DFT results

Q: What does r²SCAN+rVV10 give for orthorhombic BiF₃(101) on top of rhombohedral Ge₄As₂Te₇(0001)?
A: The work of separation per unit area is 0.28 J/m², the closest atomic contact across the interface is 3.02 Å and the interface dipole barrier is 0.26 eV.

Task: estimate the r2SCAN meta-GGA result for tetragonal ordered Rb₀.₅K₀.₅OH (I4/m).
Answer: valence-band separation Ev1 − Ev2 0.05 eV

Q: What does linear response in r²SCAN give for orthorhombic Dy₂Pd₂Ga (Immm)?
A: The electron-phonon coupling constant λ (r2SCAN) is 0.51.

Q: What does r²SCAN+rVV10 give for CuMnP2S6 (C2)?
A: The elastic stiffness C44 is 7.7 GPa, the elastic stiffness C55 is 7.6 GPa, the elastic stiffness C66 is 26.4 GPa, the elastic stiffness C15 is 3.0 GPa, the elastic stiffness C25 is -1.4 GPa and the elastic stiffness C35 is 0.1 GPa.

Task: estimate the r2SCAN meta-GGA result for monoclinic KZrSe₂F (P2₁/m).
Answer: cell length a 7.655 Å, cell length b 3.886 Å and lattice constant c 9.018 Å

Task: estimate the r2SCAN meta-GGA result for cubic ScNiAs (F4̄3m).
Answer: dimensionless Fröhlich coupling strength for electrons 0.259, electron polaron binding energy Ep 8.9 meV, αh 0.147, Eb (hole polaron) 5.1 meV, polaron effective mass mp* (holes) 0.40 m0 and average energy of the polar longitudinal-optic modes 34 meV

Task: estimate the r2SCAN meta-GGA result for trigonal ordered LaAgSn₀.₅Si₀.₅ (P3m1).
Answer: per-atom electron population of the occupied Sn(5s) states 1.4, occupied Sn 5s band center relative to the Fermi level -7.67 eV, per-atom electron population of the occupied Sn(5p) states 3.2, occupied Sn 5p band center relative to the Fermi level -2.07 eV, per-atom electron population of the occupied Si(3p) states 3.2 and occupied Si 3p band center relative to the Fermi level -2.16 eV

Q: What does r2SCAN meta-GGA give for tetragonal CuFeO (P4/nmm)?
A: The closest Cu–O contact distance is 2.07 Å and the closest Fe–O contact distance is 2.12 Å.

Task: estimate the r2SCAN meta-GGA result for Sc2Rh5InGe2 (P4/mbm).
Answer: average QTAIM atomic volume of Sc 10.9 Å^3, average QTAIM atomic volume of Rh 19.2 Å^3, average QTAIM atomic volume of In 16.6 Å^3 and average QTAIM atomic volume of Ge 13.3 Å^3

Task: estimate the AMSET without the carriers' screening of phonons (r²SCAN's bands fitted to HSE06's, with spin-orbit coupling) result for rhombohedral ordered Ba₀.₅Ca₀.₅CdSnP₂ (R3m) (temperature: 600, bands: hse06, carriers: holes, doping: 19).
Answer: hole mobility at 600 K (AMSET) 32 cm²/Vs, AMSET-calculated p-type mobility at 600 K along the axis with the second-highest mobility 32 cm²/Vs, Fröhlich scattering fraction for holes in the impurity-free crystal at 600 K 94 %, Fröhlich scattering rate for holes in the pristine material at 600 K 96.0 per ps, μh (p = 10¹⁹ cm⁻³, 600 K, AMSET) 28 cm²/Vs and AMSET-predicted p-type electrical conductivity at a carrier density of 10¹⁹ cm⁻³ and T = 600 K 47 S/cm

Q: What does r2SCAN meta-GGA give for orthorhombic Hf₂ZrIrAu₂Al₃ (Amm2)?
A: The theoretical band gap is 0.00 eV.

Q: What does r²SCAN+rVV10 give for orthorhombic Ag₂HgSnSe₂S₂(010) (Fmm2) (HgSnS₂ termination above Ag₂Se₂)?
A: The electron work function is 5.45 eV.

Task: estimate the r²SCAN+rVV10 with HSE06 band edges result for a film of rhombohedral RbLuSe₂(101̄1) on orthorhombic ScAlN₂(010) [wurtzite (10-10)].
Answer: VBO (film relative to the substrate) -1.19 eV and CBO (film relative to the substrate) -2.74 eV

Task: estimate the DFT (PBEsol) result for monoclinic V₅S₈ (C2/m).
Answer: volumetric mass density 4.21 g/cm3, formation energy with respect to competing phases 50 meV atom⁻¹ and DOS at EF 0.51 per eV per atom
In experiments on V5S8 (C2/m), the density is 3.9 g/cm³ (single crystal, F2/m setting, measured density).

Q: What does r2SCAN meta-GGA give for Nb3MnO6 (P6322)?
A: The net magnetization is 0.43 μB/atom.

Q: What does r2SCAN meta-GGA give for orthorhombic SiCN₂ (Pmn2₁) ((001) biaxial strain, ε = +2%)?
A: The lowest q = 0 optical phonon frequency ν_opt (minus sign if imaginary) is 112.8 cm⁻¹, the average electronic part of the relative permittivity is 5.155 and the orientationally averaged refractive index in the long-wavelength limit is 2.271.